Simulation summary

Li3Sb2B3O9 (P21/c)
functional: r2SCANh
net moment: 0.00 μB/formula unit

U2Na15P3 (P-3m1)
functional: r²SCAN
remark: the magnetic order is undecided
net moment: 4.58 μB/formula unit